First-principles data

Formula, Symmetry, Functional, Result
tetragonal cerium dicarbide, I4/mmm, RPBE, cell volume 92.28 Å³; number of formula units Z 2
Cu3 Nb2, P4/nmm, PET-OMat-S (machine-learned potential), cell volume (10 atoms) 144.8 Å³
Ag1 I3, R-3m, PET-OMAD-S+D3(BJ) (machine-learned potential), cell volume (hexagonal axes) 419.6 Å³; number of formula units Z 3
La32 N31 P1, P4mm, r2SCANh, cell volume 1218 Å³; number of formula units Z 1
C7H5CuN6S, P21/c, r2SCAN+rVV10, cell volume 875.2 Å³; number of atoms in the cell 80
β-MoNi4, -, vdW-DF2, cell volume (10 atoms) 125.8 Å³; volume per atom 12.58 Å³
Ba1 O3 Ta1, Pm-3m, DFT (r2SCAN), cell volume (Z = 1) 68.72 Å³; volume per atom 13.74 Å³
Ir1 Pt1, R-3m, DFT (PBEsol), cell volume (hexagonal axes) 87.22 Å³; number of atoms in the cell 6; volume per atom 14.54 Å³
Ga1 N2 Sb1, P3m1, DFT (PBE), cell volume (4 atoms) 68.02 Å³
Lu1 Mg2, P4/nmm, DFT (r2SCAN), cell volume (6 atoms) 148.4 Å³; volume per atom 24.73 Å³
BaCaSn2O6, Amm2, rigid-ion Morse (force field), cell volume 270.0 Å³; number of atoms in the cell 20; volume per atom 13.50 Å³
HfZrO4, Pban, DFT (PBEsol), cell volume (12 atoms) 131.3 Å³
Co6 Sc12 Te1, Im-3, DFT (r2SCAN), cell volume (38 atoms) 729.6 Å³; volume per atom 19.20 Å³
BaRu2P2, I4/mmm, SevenNet-0 (machine-learned potential), cell volume 203.5 Å³; number of formula units Z 2
O9 Pb3 Sn1 Ti2, Cmmm, MACE-MPA-0 (machine-learned potential), cell volume 391.2 Å³; number of formula units Z 2
NaFe(SeO3)2, Pna21, r2SCAN+U, cell volume 552.8 Å³; number of atoms in the cell 40
As2 Ni1 W1, P6_3/mmc, r2SCAN+rVV10, cell volume 120.5 Å³; number of atoms in the cell 8
TlTa6S4, Pmc21, DFT (r2SCAN), cell volume (Z = 2) 466.4 Å³
Cd2Mg2SeTe3, P3m1, DFT (PBEsol), cell volume 254.6 Å³; number of formula units Z 1
Cd5S3Te2, C2, DFT (r2SCAN), cell volume 578.9 Å³; number of formula units Z 2
Bi1 Cs1 O8 Re2, P-3m1, DFT (PBEsol), cell volume 261.2 Å³; number of formula units Z 1
Al6AsSb5, Cm, DFT (PBEsol), cell volume (Z = 2) 676.8 Å³; volume per atom 28.20 Å³
Ag2 Ba3 N1, C2/c, DFT (r2SCAN), cell volume 818.6 Å³; number of formula units Z 4
S1 V2, P4/nmm, rVV10, cell volume 88.35 Å³; number of formula units Z 2
ordered Cs0.25K0.25Rb0.5NaTe, I4mm, r2SCAN+D4, cell volume 896.8 Å³; number of atoms in the cell 24
Nb2Ru2CN3, P2/m, DFT (PBEsol), cell volume (Z = 1) 81.15 Å³
As1 Ga1 Ge1, P4_12_12, r2SCANh, cell volume (24 atoms) 563.8 Å³
Be3 O4 Zn1, I-42m, DFT (r2SCAN), cell volume 126.7 Å³; number of formula units Z 2; volume per atom 7.920 Å³
Fe2 Ge8 Ni1 Rh1, Immm, SevenNet-l3i5 (machine-learned potential), cell volume (Z = 2) 429.3 Å³
B4 Co4 Fe2 Ni1 Pt1, Amm2, hybrid DFT (HSE06), cell volume 229.4 Å³; number of formula units Z 2
Zr3Co2Cu, P4/mmm, MACE-MPA-0 (machine-learned potential), cell volume 100.2 Å³; number of formula units Z 1
Al1 Co2 Si2, P-3m1, BEEF-vdW, cell volume (5 atoms) 62.05 Å³; volume per atom 12.41 Å³